Q: What does r2SCAN+U give for BaV2(P2O7)2 (space group P-1) (at 300 K)?
A: The lattice thermal conductivity within one 100 nm grain (a) is 2.7 W/(m K), the lattice thermal conductivity within one 100 nm grain (b) is 2.5 W/(m K) and the lattice thermal conductivity within one 100 nm grain (c) is 2.4 W/(m K).